First-principles data

B$_{55}$C$_{28}$N$_{17}$ glass (2.530 g/cc) / r2SCAN+rVV10 (remark: a learned potential made the glass) / calculated pressure 1.8 GPa
Si$_{0.05}$B$_{0.1}$C$_{0.85}$ glass (3.046 g/cc) / r2SCAN+rVV10 (remark: a learned potential made the glass) / calculated pressure 5.9 GPa